First-principles data

Formula, Symmetry, Functional, Remark, Result
CdSO4·H2O, No. 14, DFT-r2SCAN, -, electric field gradient Vzz at Cd 5.50 ×10²¹ V/m²; EFG asymmetry (Cd) 0.47; electric field gradient Vzz at S -1.06 ×10²¹ V/m²; EFG asymmetry (S) 0.68; modulus of the sulfur nuclear quadrupole coupling e²Qq/h 1.77 MHz; highest NQR transition frequency for S 0.952 MHz
Mo3Al on amorphous Al2O3, -, r2SCAN with HSE06 band edges, a learned potential made the glass; doubtful, hole Schottky barrier 4.51 eV
rock-salt NbN, -, PBEsol+DMFT, -, maximum PM-phase persistent d-shell moment 0.087 μB; maximum equal-time d-shell moment 1.592 μB; quasi-particle mass in units of the bare band mass 1.113
Ti3IrTe6, R-3, DFT-r2SCAN, -, electric field gradient Vzz at Te 22.7 ×10²¹ V/m²; EFG asymmetry (Te) 0.07